Computed values

Cr3WSi8 (C222) / GGA-PBEsol / atomic volume: 12.1 Å^3/atom
GePbCSn (P-4m2) / GGA-PBEsol / atomic volume: 23.0 Å^3/atom